First-principles data

We ran DFT (r2SCAN) on niobium oxyphosphate (space group Pnma, No. 62) and found that its r2SCAN gap without the coupling is 3.71 eV. When monoclinic Rb2KYF6 is calculated with DD-r²SCANH with spin-orbit coupling, the theoretical band gap is 12.40 eV. When NiPuF6 (space group R-3, No. 148) is calculated with hybrid DFT (HSE06), the theoretical least direct gap is 3.59 eV. We ran r²SCAN+rVV10 with HSE06 band edges on Mg vacancy in MgCd2ZnSe4 (space group I-4) (remark: further charges may be stable) and found that its transition level above valence band (-1/-2) is 1.23 eV and its transition level below conduction band (-1/-2) is 0.99 eV. We ran r²SCAN+rVV10 on MgBi2 (space group C2/m, No. 12) and found that its colour CIELAB (L*) is 86, its colour CIELAB (a*) is 0.00, its colour CIELAB (b*) is -1 and its colour CIELAB (C*) is 1. We ran HSEsol on GaIn5P3Sb3 (space group Pmm2, No. 25) and found that its theoretical band gap is 0.19 eV. When Ir3Si4 (space group Pnma, No. 62) (temperature: 600 K) is calculated with DFT (r2SCAN), the frequency below which heat is carried (50%) is 62 cm-1 and the frequency below which heat is carried (90%) is 142 cm-1. When the gallium–vacancy complex (Ga_Sn–V_O) in cassiterite (tin dioxide) is calculated with hybrid DFT (HSE06), the binding energy (positive if they attract) (Ga_Sn(0) + v_O(+2) → Ga_Sn–v_O(+2)) is 0.90 eV and the binding energy (positive if they attract) (Ga_Sn(-1) + v_O(+2) → Ga_Sn–v_O(+1)) is 1.49 eV. We ran r²SCAN+rVV10 on Ag2CdPbO4 (space group I-42m) and found that its density of states within about 0.2 eV of the Fermi level is 0.310 states/eV per atom. We ran r²SCAN+rVV10 on ScCr2Te4 (space group C2/m) and found that its log moment slope with log volume is 0.38 and its hydrostatic bulk modulus is 52.9 GPa. When Cd2VCl6 (space group R-3, No. 148) is calculated with r²SCAN+U+rVV10, the net moment is 0.00 μB/atom. We ran r²SCAN+U shifted to the HSE06 gap on La3MgTi4O12 (space group P1, No. 1) and found that its theoretical onset above band gap is 0.26 eV, its onset of direct absorption at 10 per μm is 1.86 eV, its direct absorption at 589 nm is 17 per μm and its efficiency of an ideal solar cell 0.5 μm thick by direct absorption is 23.1 %. When Sc3Rh2Ga4 (space group C2/m, No. 12) is calculated with DFT (r2SCAN), the absorption of a small sphere in water (400 to 700 nm) is 15 μm²/μm³ and the absorption of a small sphere in water (700 to 1350 nm) is 5.8 μm²/μm³. When La2Rh3CuGa4 (space group P-4m2, No. 115) is calculated with DFT (r2SCAN), the absorption of a small sphere in water (400 to 700 nm) is 20 μm²/μm³ and the absorption of a small sphere in water (700 to 1350 nm) is 5.8 μm²/μm³. When BiCd2ZrO6 (space group R3, No. 146) is calculated with hybrid DFT (HSE06), the sizes of the largest moments within atomic spheres (O) is 0.16 μB and the sizes of the largest moments within atomic spheres (Bi) is 0.12 μB. When the (100) surface of ErCrCoSi2 (space group P4/nmm) is calculated with DFT (r2SCAN), the work function is 4.17 eV.